DFT results

According to PBEsol, BaCaCuZn4Ge3 (P-4m2) (+3% biaxial strain in the (001) plane) has an average volume per atom of 19.8 Å^3/atom.